First-principles data

1. Zr2ZnAl3 (Cmmm): r2SCAN calculated band-gap energy 0.0 eV
2. ThP2S6 (P42/m): HSE06 calculated band-gap energy 3.5 eV
3. ScTe$_4$ (P4/mcc): HSE06 calculated band gap including spin-orbit coupling 0.00 eV
4. Pr3OsO7 (Cmcm): HSE06 (remark: 4f levels left out) calculated minimum direct band gap 2.47 eV
5. MgWIr2 (P4/mmm): r2SCAN L* value 82, redness (a*) 1, colour coordinate b* 5, C* 5
6. CaMg$_2$Pd$_2$Sn$_2$ (R$\bar{3}$m): r2SCAN density of states at the Fermi level 0.45 per eV per atom
7. Ca$_3$Cu$_2$Zn$_2$P$_4$ (P$\bar{3}$m1), at 300 K: r2SCAN median free path of the heat carriers 37 nm, median group velocity v$_g$ of the heat carriers 3.0 km/s, median relaxation time τ of the heat carriers 12 ps
8. K$_2$Mg$_2$Si$_2$O$_7$ (P$\bar{3}$1m): r2SCAN B$_0$ 122 GPa
9. SrSnSSe (P4/mmm): r2SCAN formation energy per atom -1.4 eV atom⁻¹
10. Mg$_2$VI$_6$ (P$\bar{3}$1m): r2SCAN+U+rVV10 effective mass of electrons 4.20 mₑ
11. KCuAu$_2$S$_2$ (C2/m): r2SCAN+rVV10 E$_{hull}$ 34 meV per atom, E$_{coh}$ 3.64 eV atom⁻¹, calculated density 6.44 g/cm^3, formation energy per atom including spin-orbit coupling -0.488 eV atom⁻¹
12. F-43m ScAuSn(110) on Fm-3m BaF2(110): r2SCAN+rVV10 work of separation 1.05 J m⁻², minimum interfacial distance 2.01 Å, potential step due to the interface dipole 2.02 eV
13. Y$_5$Ni$_2$Ag (I4/mcm): r2SCAN formation energy per atom -0.3 eV atom⁻¹
14. Na$_3$Li$_3$Cr$_2$F$_{12}$ garnet: r2SCAN+U Na phonon band center 173 1/cm, Li phonon band center 459 1/cm, Cr phonon band center 344 1/cm, F phonon band center 297 1/cm
15. Sr$_3$Ca$_{12}$Mg (P4/mmm): r2SCAN 11 component of the elastic stiffness tensor in Voigt notation 21.5 GPa, 12 component of the elastic stiffness tensor in Voigt notation 13.3 GPa, 13 component of the elastic stiffness tensor in Voigt notation 15.4 GPa, 33 component of the elastic stiffness tensor in Voigt notation 19.6 GPa, 44 component of the elastic stiffness tensor in Voigt notation 14.7 GPa, 66 component of the elastic stiffness tensor in Voigt notation 13.7 GPa
16. Ag$_3$Au$_3$Zn$_2$ (Cmcm): r2SCAN Ag 4d partial density of states at the Fermi level per eV per Ag atom 0.049, Au 5d partial density of states at the Fermi level per eV per Au atom 0.067, Zn 3d partial density of states at the Fermi level per eV per Zn atom 0.005